[r2SCAN+U] MgNi4O8 in R-3m: critical temperature for antiferromagnetic order = 9.4 K, molecular-field ordering temperature = 14 K, Weiss temperature θ_W = -19 K, magnon band width = 4.3 meV, max. magnon speed = 3.1 km s⁻¹, minimum magnon velocity v_min = 1.1 km s⁻¹
[PET-OMAD-S (machine-learned potential)] LaCuP in P6_3/mmc, No. 194: B_0 = 94 GPa
[r2SCAN meta-GGA] PrCo2B2 in I4/mmm, No. 139: ħω_ph at 50% of cumulative ρ(77 K) = 14 meV
[r2SCAN+U] LiBa4Np3O12 in R-3: theoretical band-gap energy = 1.82 eV
[HSE06 hybrid DFT] NiGe(BO3)2 in R-3 (remark: without scattering by spins): 300 K lattice thermal conductivity (LTC) along a from the Peierls–Boltzmann equation using HSE06 = 21.58 W m-1 K-1, HSE06-BTE κ_l ∥ b at 300 K = 21.58 W m-1 K-1, κ_L,c (300 K, BTE, HSE06) = 15.50 W m-1 K-1, orientation-averaged phonon thermal conductivity at 300 K excluding phonon-isotope scattering (BTE with the HSE06 hybrid functional) = 20.22 W m-1 K-1, phonon thermal conductivity in the direction of highest conductivity at 300 K from HSE06 Boltzmann transport calculations = 21.58 W m-1 K-1
[r2SCAN+U+rVV10] AuTiF6 in P-1, No. 2 (remark: without LO-TO splitting): top zone-centre optical mode = 629 1/cm
[r2SCAN+U] CaV2O4 in P1, No. 1: V–O nearest-neighbor distance = 1.93 Å, Ca–O nearest-neighbor distance = 2.16 Å
[r2SCAN meta-GGA] Mg2Ni3Zn in R-3m, No. 166: ħω_p = 4.46 eV, rms band velocity at the Fermi level = 3.74 ×10⁵ m/s, bulk resistivity × electron mean free path = 10.0 ×10⁻¹⁶ Ω m², minimum plasma frequency = 3.91 eV, plasma frequency along the direction where it is highest = 5.41 eV, product of bulk resistivity and mean free path (ρ_0λ) along the optimal axis = 7.32 ×10⁻¹⁶ Ω m²
[r2SCANh] M'-LuTaO4 in P2/c, no spin: enthalpy of formation = -3.55 eV per atom
[r2SCAN+rVV10 with HSE06 band edges] KAgHfTe2Se in P2_1/m, No. 11, missing hafnium atom (remark: further charges may be stable): zero-phonon line for electron capture in charge state -2 = 0.40 eV, reorganization energy for electron capture by the q = -2 defect = 0.15 eV, emission maximum assuming radiative electron capture by a center of charge -2 = 0.25 eV, emission linewidth at 300 K for electron capture by the -2 charge state = 0.21 eV
[r2SCAN meta-GGA] Sr3Ag4Sn2 in C2/m, No. 12: EFG V_zz (Sn) = 13.1 ×10²¹ V/m², Sn quadrupolar asymmetry parameter η_Q = 0.39
[r2SCAN meta-GGA] Cu3Te2S2 in C2/m: Cu–S nearest-neighbor distance = 2.18 Å, Cu–Te nearest-neighbor distance = 2.62 Å
[r2SCAN+SOC] Rb3MoCl6 in P-31c, No. 163: molybdenum orbital moment m_orb for S ∥ c = -0.058 Bohr magnetons, m_orb(Mo) for M ∥ [1 −1 0] = -0.057 Bohr magnetons
[r2SCAN meta-GGA] Nd2ReC2 in Pnma, No. 62: V/N = 18.3 Å3/atom
[r2SCAN meta-GGA] (0 0 1)-oriented Sr3Al2N4 surface in Pnna, No. 52, 2 Sr termination above Sr, from the bulk band edges: surface EA = -0.06 eV
[HSE06 hybrid DFT] BeZnSe2 in P-4m2, No. 115: theoretical band-gap energy = 3.52 eV